| formula | symmetry | theory | result |
|---|---|---|---|
| Rb3Tm2BiS6 | C2/m | r2SCAN+rVV10 | electron density of states mass 1.2 m_e; effective density of conduction states at 300 K 3.4e+19 per cm³; distance to the next conduction band 0.39 eV; hole mass 1.5 m_e; hole density of states mass 5.8 m_e; effective density of valence states at 300 K 3.5e+20 per cm³ |
| ScInIrO6 | P-31c | r²SCAN | quadrupole coupling size (In) 11.4 MHz; highest NQR line (In) 1.87 MHz; field gradient Vzz (O) 8.61 ×10²¹ V/m²; field gradient's asymmetry (O) 0.30; quadrupole coupling size (O) 5.33 MHz; highest NQR line (O) 1.57 MHz |
| LaSc2InN | P4/mmm | PBEsol | phonon-limited resistivity at 300 K 37.0 μΩ cm |
| PaVSiO6 | P312 | r²SCAN | Curie Weiss temperature -32 K |